formula & space group & case & method & result \\
\hline
TaPtCuZn & F$\bar{4}$3m & - & r²SCAN & absorption of a small sphere in water (400 to 700 nm) 13 μm²/μm³; absorption of a small sphere in water (700 to 1350 nm) 2.5 μm²/μm³ \\
zircon-type HoVO$_{4}$ & - & T = 600 K & r²SCAN & frequency below which heat is carried (50%) 66 cm-1; frequency below which heat is carried (90%) 282 cm-1 \\
CrCo$_{4}$ & I4/m & (231) surface plane & r²SCAN & work function 4.31 eV \\
CaNb2O4 & Pbcm & (102) surface, ending in 2 Nb over Ca & r²SCAN & filled surface states above valence top 0.20 eV; empty surface states below conduction bottom 1.14 eV; tensile surface stress averaged over directions 0.4 N/m \\